Computed values

C12H18O2 in P-1
functional: r²SCAN+rVV10 shifted to the HSE06 gap
refractive index n at 19° from [010] (λ = 589 nm): 1.61
refractive index at 589 nm nearly normal to the ab plane: 1.64
refractive index at 589 nm for light polarized at 3° to a: 1.69